DFT results

When VTlH (P21/m) is calculated with r²SCAN, the magnetic moment is 0.00 μB per formula unit.
When Ba<sub>12</sub>LaLu<sub>22</sub>AgO<sub>48</sub> (Pm, #6) is calculated with r²SCAN, the magnetic moment is 0.00 μB per formula unit.
We ran r²SCAN on Ni<sub>3</sub>Sn (Pmmn, #59) and found that its magnetic moment is 0.00 μB per formula unit.
We ran PBE+U on PbCo<sub>3</sub>Mn<sub>4</sub>O<sub>12</sub> (R-3, #148) (remark: another spin order may be lower) and found that its magnetic moment is 21.0 μB per formula unit.
When MgGa2As2Te2S2 (R-3m) is calculated with r2SCAN+rVV10, the magnetic moment is 0.00 μB per formula unit.
We ran r2SCAN+rVV10 on PbSc<sub>2</sub>Se<sub>4</sub> (Cmcm, #63) and found that its magnetic moment is 0.00 μB per formula unit.
We ran PBE on CrClF (Pmmn, #59) and found that its magnetic moment is 0.00 μB per formula unit.
We ran PBEsol on La<sub>2</sub>Mn<sub>3</sub>Pd<sub>9</sub>P<sub>4</sub>Te<sub>3</sub> (P-6, #174) and found that its magnetic moment is 0.00 μB per formula unit.